compound	symmetry	method	result
SmPd4Ag4	I4/mmm	r2SCAN	conventional cell volume 310.5 Å³; number of formula units Z 2
InAl2	P-3m1	r2SCAN	unit cell volume 58.39 Å³; number of formula units Z 1
WPt4Ag3	I4/mmm	r2SCAN	volume of the unit cell 255.9 Å³; number of atoms in the cell 16
In3SbSe2	I4/mmm	PBEsol	cell volume (Z = 2) 305.3 Å³; volume per atom 25.44 Å³
Ba2SrCaPt	P4/mmm	r2SCAN	volume of the conventional unit cell 230.2 Å³; number of formula units Z 1
AgAl3As2Se2	P-4m2	WC	unit cell volume 188.8 Å³; number of atoms in the cell 8; volume per atom 23.59 Å³
Pb2Si3Ge5	I-4m2	PBEsol	cell volume 497.8 Å³; number of formula units Z 2
SrRhBi2	P4/nmm	r2SCAN+rVV10	unit cell volume (Z = 2) 221.0 Å³
CsSc(SeO3)2	Pnma	vdW-DF-cx	conventional cell volume (Z = 4) 680.0 Å³
Cs2Rb3OsO6	C2/m	r2SCAN	cell volume V 492.5 Å³; number of formula units Z 2
V5B6	Cmmm	r2SCAN	unit cell volume 189.9 Å³; number of formula units Z 2
VS2	P-3m1	PBE+D3(BJ)	volume of the conventional unit cell (Z = 1) 47.98 Å³; volume per atom 15.99 Å³
PbGeCSe	P3m1	LDA	volume of the conventional unit cell (Z = 1) 76.00 Å³
NiRu4	I4/mmm	PBEsol	unit cell volume 128.6 Å³; number of atoms in the cell 10
SiC	Imm2	LDA	volume of the unit cell (12 atoms) 147.4 Å³
K2ZrF6	Pmn21	r2SCAN	unit-cell volume (Z = 2) 297.7 Å³
SrLaPt2Ga2	P-3m1	r2SCAN+SOC	volume of the conventional unit cell 140.7 Å³; number of formula units Z 1
NbPO5	P4/nmm	PET-OMat-S (machine-learned potential)	unit-cell volume 178.0 Å³; number of formula units Z 2; volume per atom 12.72 Å³
Mo3Ni	Pm-3m	MACE-MPA-0 (machine-learned potential)	cell volume 57.75 Å³; number of formula units Z 1; volume per atom 14.44 Å³
Ti3Rh4Cu	R-3m	r2SCAN	unit cell volume (hexagonal axes, 24 atoms) 339.6 Å³
NbRh3Co3Al	Amm2	r2SCAN+rVV10	cell volume 203.6 Å³; number of atoms in the cell 16
rock-salt CaO	Fm-3m	PBE	volume of the conventional unit cell 112.7 Å³; number of atoms in the cell 8
CdAlBiTe	R3m	HSE06	volume of the unit cell (hexagonal axes) 401.8 Å³; number of formula units Z 3; volume per atom 33.48 Å³
Ba2Be2PuO6	R-3m	r2SCAN	volume of the unit cell (hexagonal axes, Z = 3) 477.2 Å³